First-principles data

Crystal	Space group	Functional	Shear modulus μ [GPa]	Modulus of elasticity in tension [GPa]	Poisson's ratio	Crystallographic density Dx [g/cm^3]	Bulk modulus B [GPa]	Universal anisotropy index A^U
Sc2TeO6	P42/mnm	r2SCAN	96.3	247	0.28	4.90	188	1.2